Computed values

Sc$_2$BiTe (P6$_3$/mmc, No. 194) by DFT (r2SCAN) → magnetic moment per formula unit 0.00 μB